{"formula": "Ba2BiPaS6", "sg": "C2/m, no. 12", "xc": "r²SCAN+rVV10", "Bi quadrupolar coupling magnitude [MHz]": 21.3, "highest NQR transition frequency for Bi [MHz]": 3.49, "EFG tensor eigenvalue V_zz for Pa [×10²¹ V/m²]": 6.66, "quadrupole asymmetry parameter for protactinium": 0.70}
{"formula": "monoclinic TaSb2 (20-1)/tetragonal YSi2 (001) stack", "xc": "r²SCAN+rVV10", "work per unit area to separate the interface into two free surfaces [J m⁻²]": 1.18, "shortest interatomic distance across the interface [angstrom]": 2.56, "contact potential across the interface [eV]": 0.40}
{"formula": "WMo5", "sg": "Cmmm, no. 65", "xc": "r2SCAN meta-GGA", "450 nm reflectance [%]": 60, "550 nm reflectance [%]": 58, "633 nm reflectance [%]": 59, "650 nm reflectance [%]": 59}
{"formula": "KMgRhF6", "sg": "Imma", "xc": "r²SCAN shifted to the HSE06 gap", "refractive index in the long-wavelength limit": 1.52, "optical dielectric constant": 2.31, "n at 589 nm": 1.54, "birefringence Δn at long wavelengths": 0.070, "birefringence at 589 nm": 0.093, "reciprocal dispersive power": 32}
{"formula": "In3Ga3As4P2", "sg": "P3m1, no. 156", "xc": "r2SCAN meta-GGA", "direction-averaged hole mass m_h (harmonic mean) [m_0]": 0.124}
{"formula": "VP5O15", "sg": "Pc, no. 7", "xc": "r²SCAN+rVV10", "EFG tensor eigenvalue V_zz for V [×10²¹ V/m²]": 5.26, "quadrupole asymmetry parameter for vanadium": 0.56, "V quadrupolar coupling magnitude [MHz]": 6.61, "highest NQR transition frequency for V [MHz]": 1.37}
{"formula": "Rb3PbIn3O8", "sg": "R-3m, no. 166", "xc": "r2SCAN meta-GGA", "energy above the convex hull [meV atom⁻¹]": 2, "atomization energy per atom [eV atom⁻¹]": 3.96, "density [g cm⁻³]": 6.23, "spin-orbit-corrected formation energy per atom [eV atom⁻¹]": -1.615}
{"formula": "CaPdIn6", "sg": "P4/mmm, no. 123", "xc": "r2SCAN meta-GGA", "ρλ along the worst axis [×10⁻¹⁶ Ω m²]": 20.4}
{"formula": "V6NiSi", "sg": "Pm-3, no. 200", "xc": "r2SCAN meta-GGA", "shear modulus of elasticity [GPa]": 101, "Young's modulus of elasticity [GPa]": 260, "Poisson ratio (ν)": 0.29, "density [g cm⁻³]": 6.44, "hydrostatic bulk modulus [GPa]": 207, "elastic anisotropy (universal index)": 0.09}
{"formula": "BaLu2ZnSe5", "sg": "I4/mcm, no. 140", "xc": "DFT (PBEsol)", "remark": "without LO-TO splitting", "highest-frequency Γ mode without LO–TO splitting [1/cm]": 280}
{"formula": "TiFeCo2Ir2Al2", "sg": "P-4m2, no. 115", "xc": "r2SCAN meta-GGA", "absorptive part ε_2 of the interband dielectric function averaged from 800 to 2500 nm": 14}
{"formula": "Tl4UO2(CO3)3", "sg": "C2/c", "xc": "r2SCAN meta-GGA", "elastic tensor component C11 [GPa]": 30.2, "elastic tensor component C12 [GPa]": 22.2, "elastic tensor component C13 [GPa]": 20.1, "elastic tensor component C22 [GPa]": 50.8, "elastic tensor component C23 [GPa]": 23.2, "elastic tensor component C33 [GPa]": 40.0}
{"formula": "Ti3Co2Ni", "sg": "P4/mmm", "xc": "r2SCAN meta-GGA", "ratio of absorption cross-section to particle volume for a small sphere suspended in water at wavelengths of 400 to 700 nm [μm²/μm³]": 8.6, "ratio of absorption cross-section to particle volume for a small sphere suspended in water at wavelengths of 700 to 1350 nm [μm²/μm³]": 7.4}
{"formula": "Ba2GaSnN", "sg": "P21/m, no. 11", "xc": "r²SCAN+rVV10", "ρλ along the worst axis [×10⁻¹⁶ Ω m²]": 876}
{"formula": "Na2Y2PaS6", "sg": "C2/m", "xc": "r²SCAN+rVV10", "ΔE_f [eV atom⁻¹]": -2.05}
{"formula": "BaV2(P2O7)2", "sg": "C2/c, no. 15", "xc": "r²SCAN+U and HSE06", "frequency of the strongest IR mode [1/cm]": 1094, "I_IR of the strongest band [km/mol]": 2131, "combined IR intensity of all vibrational modes [km/mol]": 19133, "ω_LO,max [1/cm]": 1242}
{"formula": "magnesium zirconate", "sg": "R3c, no. 161", "xc": "evGW0 from r²SCAN", "E_g^dir (evGW₀) [eV]": 7.56}
{"formula": "Y3Rh2", "sg": "R-3, no. 148", "xc": "r2SCAN meta-GGA", "elastic tensor component C15 [GPa]": 0.3}
{"formula": "2H-lead iodide", "xc": "r²SCAN+SOC", "intrinsic conductivity per unit relaxation time (σ/τ) at T = 900 K [×10¹⁸ per Ω m s]": 0.00013}
{"formula": "Hf2Ge", "sg": "I4/mcm", "case": "+3% uniaxial strain along [100]", "xc": "PET-OMat-S (machine-learned potential)", "atomic volume [Å3/atom]": 19.7}
{"formula": "CuGaMo2O8", "sg": "C2/c, no. 15", "xc": "r2SCAN meta-GGA", "bulk modulus B_0 [GPa]": 166}
{"formula": "LiTl2GeCl5", "sg": "Cmc21, no. 36", "xc": "r²SCAN+rVV10", "Li–Cl nearest-neighbor distance [angstrom]": 2.32, "Ge–Cl nearest-neighbor distance [angstrom]": 2.39, "Tl–Cl nearest-neighbor distance [angstrom]": 3.06}
{"formula": "ScInO3", "sg": "Pmn21", "xc": "MACE-MPA-0+D3(BJ) (machine-learned potential)", "ΔE_f [eV atom⁻¹]": -2.61}
{"formula": "KPbDyBr6", "sg": "P-31c, no. 163", "xc": "HSE06 hybrid DFT", "remark": "4f levels left out", "theoretical smallest valence-to-conduction band separation at the same k-point [eV]": 5.12}
{"formula": "Re2S2SeTe", "case": "isolated sheet, keeping the W2S2SeTe lattice", "xc": "HSEsol", "remark": "doubtful: this k-mesh is coarse for a metal", "work function Φ [eV]": 5.05}
{"formula": "MgAg2TeSe4", "sg": "Imma, no. 74", "case": "+1% equibiaxial strain in (010)", "xc": "DFT (PBEsol)", "theoretical bandgap energy [eV]": 0.00}
{"formula": "NaMnAsO4", "sg": "I-4", "case": "spins up-up-down", "xc": "r2SCAN meta-GGA", "theoretical bandgap energy [eV]": 2.09}
{"formula": "AgAuSe", "sg": "Cmcm, no. 63", "xc": "r2SCAN meta-GGA", "elastic tensor component C11 [GPa]": 86.3, "elastic tensor component C12 [GPa]": 38.0, "elastic tensor component C13 [GPa]": 28.7, "elastic tensor component C22 [GPa]": 49.2, "elastic tensor component C23 [GPa]": 21.3, "elastic tensor component C33 [GPa]": 36.5}
{"formula": "Mg8Ga3Sn2", "sg": "Cmmm, no. 65", "xc": "r2SCAN meta-GGA", "imaginary dielectric function ε_2 (interband only) at 0.5 eV": 38, "imaginary dielectric function ε_2 (interband only) at 0.75 eV": 14, "imaginary dielectric function ε_2 (interband only) at 1 eV": 23, "imaginary dielectric function ε_2 (interband only) at 1.25 eV": 33, "imaginary dielectric function ε_2 (interband only) at 1.5 eV": 35, "imaginary dielectric function ε_2 (interband only) at 2 eV": 32}
{"formula": "Ti2NiPdCu2In2", "sg": "P-4m2, no. 115", "xc": "r2SCAN meta-GGA", "atomic volume [Å3/atom]": 15.0}
{"formula": "Y2Ni2Si3", "sg": "Cmcm", "xc": "r2SCAN meta-GGA", "imaginary dielectric function ε_2 (interband only) at 3 eV": 13, "imaginary dielectric function ε_2 (interband only) at 5 eV": 10}
{"formula": "Pm-3m VIr3(111) on R-3c Al2O3(01-12)", "xc": "r²SCAN+rVV10 with HSE06 band edges", "remark": "this method failed a lab check: a barrier's change between two metals on one substrate", "n-type barrier height [eV]": 4.22, "p-type barrier height [eV]": 3.98}